Calculated properties

formula & symmetry & method & result \\
\hline
FeMnYO$_5$ & Pbam & r2SCAN+U & avg. Bader vol. (Y) 12.1 Å^3; avg. Bader vol. (Mn) 6.5 Å^3; avg. Bader vol. (Fe) 8.6 Å^3; avg. Bader vol. (O) 12.3 Å^3 \\
Pd$_5$Mg$_2$Sb & Pbam & r2SCAN & avg. Bader vol. (Mg) 5.5 Å^3; avg. Bader vol. (Pd) 19.6 Å^3; avg. Bader vol. (Sb) 18.8 Å^3 \\
IrNi$_2$CuO$_6$ & P1 & r2SCAN+U & avg. Bader vol. (Cu) 9.0 Å^3; avg. Bader vol. (Ni) 8.5 Å^3; avg. Bader vol. (Ir) 10.8 Å^3; avg. Bader vol. (O) 10.8 Å^3 \\
C$_{26}$H$_{24}$CoF$_2$N$_8$O$_{10}$ & P$\bar{1}$ & r2SCAN+rVV10 & avg. Bader vol. (Co) 9.3 Å^3; avg. Bader vol. (C) 8.4 Å^3; avg. Bader vol. (O) 16.8 Å^3; avg. Bader vol. (N) 12.8 Å^3; avg. Bader vol. (H) 4.6 Å^3; avg. Bader vol. (F) 16.5 Å^3 \\
ZnCa$_2$Sr & P4mm & r2SCAN & avg. Bader vol. (Sr) 26.7 Å^3; avg. Bader vol. (Ca) 35.5 Å^3; avg. Bader vol. (Zn) 46.5 Å^3 \\
Cr2MnZn & P4mm & r2SCAN & avg. Bader vol. (Cr) 13.6 Å^3; avg. Bader vol. (Mn) 13.7 Å^3; avg. Bader vol. (Zn) 15.4 Å^3 \\
Ba3Al10TiO20 & C2/m & r2SCAN & avg. Bader vol. (Ba) 23.5 Å^3; avg. Bader vol. (Al) 3.5 Å^3; avg. Bader vol. (Ti) 6.6 Å^3; avg. Bader vol. (O) 15.5 Å^3 \\
La$_4$GaCBi & Cmcm & r2SCAN & avg. Bader vol. (La) 26.2 Å^3; avg. Bader vol. (Ga) 44.2 Å^3; avg. Bader vol. (C) 18.2 Å^3; avg. Bader vol. (Bi) 49.3 Å^3 \\
CoAcSrO$_4$ & Ama2 & r2SCAN+U & avg. Bader vol. (Sr) 16.0 Å^3; avg. Bader vol. (Co) 7.5 Å^3; avg. Bader vol. (Ac) 20.6 Å^3; avg. Bader vol. (O) 13.0 Å^3 \\
ZnTlAsO$_4$ & P2$_1$ & r2SCAN & avg. Bader vol. (Tl) 30.3 Å^3; avg. Bader vol. (Zn) 10.9 Å^3; avg. Bader vol. (As) 7.8 Å^3; avg. Bader vol. (O) 15.9 Å^3 \\
IrSn$_3$S$_8$ & R$\bar{3}$m & r2SCAN+rVV10 & avg. Bader vol. (Sn) 14.8 Å^3; avg. Bader vol. (Ir) 15.2 Å^3; avg. Bader vol. (S) 25.1 Å^3 \\
C$_{13}$H$_{19}$ClGeN$_2$ & P$\bar{1}$ & r2SCAN+rVV10 & avg. Bader vol. (N) 12.3 Å^3; avg. Bader vol. (H) 6.6 Å^3; avg. Bader vol. (Ge) 22.1 Å^3; avg. Bader vol. (C) 9.4 Å^3; avg. Bader vol. (Cl) 32.8 Å^3 \\